DFT results

r²SCAN gives La2Bi4O9 (lanthanum bismuth oxide) (No. 5) a hole Frohlich coupling of 5.33, a hole polaron binding of 279 meV and a mean longitudinal polar phonon of 49 meV.

r²SCAN gives Ca2MgSe3 (calcium magnesium selenide) (No. 71) a hole Frohlich coupling of 2.41, a hole polaron binding of 68 meV, a hole polaron mass of 1.1 m_e and a mean longitudinal polar phonon of 27 meV.

r²SCAN gives Sr4Ti5Si4O22 (No. 12) a hole Frohlich coupling of 8.34 and a mean longitudinal polar phonon of 77 meV.

r²SCAN predicts that ullmannite-type IrSbSe (P213) has a hole Frohlich coupling of 0.213, a hole polaron binding of 5.4 meV, a hole polaron mass of 0.42 m_e and a mean longitudinal polar phonon of 25 meV.